Simulation summary

* Ba2HfZrF12 (No. 21), +1.5% isotropic strain within the (100) plane: GGA-PBEsol (remark: doubtful) me* 8.00 m_0
* Rb4SrNp3O12 (Im-3m): r²SCAN me* 3.20 m_0
* C17H17BrClNO3 (No. 2): r²SCAN+rVV10 me* 2.00 m_0
* rhombohedral potassium niobate, -3% isotropic strain within the (11-20) plane: GGA-PBEsol me* 0.43 m_0
* Hg(PF6)I (No. 1): r²SCAN+rVV10 me* 0.48 m_0
* Lu2S2BrCl (No. 25): r²SCAN+rVV10 me* 0.70 m_0
* Zn2GeTe4 (I-42m): r²SCAN me* 0.47 m_0
* SrMg4SO4 (No. 12): r²SCAN me* 0.34 m_0
* Sr4Zr4O11 (No. 6): r²SCAN me* 1.10 m_0
* LiP7 (No. 142): r²SCAN me* 1.70 m_0
* CsScTe2 (No. 166): GGA-PBEsol me* 0.51 m_0
* Zn3In2F8 (No. 12): r²SCAN+rVV10 me* 0.76 m_0
* CsRbNa2Cd2O4 (No. 5), -2.4% isotropic strain within the (001) plane: GGA-PBEsol me* 0.30 m_0
* C15H16Cl2N2Pd (No. 2): r²SCAN+rVV10 me* 11.00 m_0
* RbH2PO3S (No. 8): MS0 me* 0.45 m_0
* CsTl2InCl4 (No. 10): r²SCAN+rVV10 me* 0.45 m_0
* LiSbBr6 (No. 12): r²SCAN+rVV10 me* 0.39 m_0
* YAgSSe (No. 4), under an applied pressure of 2 GPa: mTASK me* 0.41 m_0
* C12H11ClN2O (No. 4): r²SCAN+rVV10 me* 32.00 m_0
* Cs2MnP4O12 (No. 14): r²SCAN+U me* 0.50 m_0
* In6GaB3P4As6 (C2): r²SCAN (remark: doubtful: the gap is so narrow that the bands may be inverted) me* 0.14 m_0
* Na2Mn3Br8 (No. 166): r²SCAN+U+rVV10 me* 2.10 m_0
* C13H11CoNO6 (No. 2): r²SCAN+rVV10 me* 24.00 m_0
* USn2S4 (No. 55): r²SCAN+rVV10 me* 4.30 m_0
* C10H8N6 (P21): r²SCAN+rVV10 me* 2.40 m_0
* InAl4Sb5 (I-4m2): EV93 (remark: doubtful) me* 0.19 m_0
* BaSnN2 (No. 122): rev-vdW-DF2 me* 0.29 m_0
* Mg2YAsO6 (No. 146): GGA-PBEsol me* 0.49 m_0
* Rb2PaU2S6 (No. 12): r²SCAN+rVV10 me* 0.80 m_0
* BaPtCl4 (No. 119): r²SCAN+rVV10 me* 0.99 m_0
* C4H8Br2CdN8 (No. 14): r²SCAN+rVV10 me* 0.76 m_0
* Tl4CdHgSi2S8 (P-42m): LDA me* 0.40 m_0